Computed values

| Formula | Space group | Functional | dω/dP of the highest-frequency phonon [cm-1/GPa] | Gruneisen parameter of the highest phonon mode | Smallest Gruneisen parameter of phonon modes at 50 cm-1 and above | Modulus of volume elasticity [GPa] |
|---|---|---|---|---|---|---|
| HfRh₃ | No. 221 | r2SCAN | 2.3 | 2.66 | 2.19 | 239 |